Simulation summary

epsilon-indium monoselenide, isolated sheet, 3L
functional: r2SCAN+D3(BJ)
electron effective mass: 0.16 m_0

C3H7PO2 in P-1, at 3 GPa
functional: HSE06+D3
electron effective mass: 3.94 m_0